{"compound": "cubic perovskite BaIrO3", "method": "r2SCAN0", "spin moment of Ir [μB]": 0.47}